{"formula": "NaI3O8", "sg": "P-4", "xc": "vdW-DF", "volume of the conventional unit cell (Z = 2) [Å³]": 407.9, "volume per atom [Å³]": 17.00}
{"formula": "KCaSbBr2Cl4", "sg": "C2, no. 5", "xc": "PET-OMat-S (machine-learned potential)", "volume of the conventional unit cell [Å³]": 631.2, "number of atoms in the cell": 18}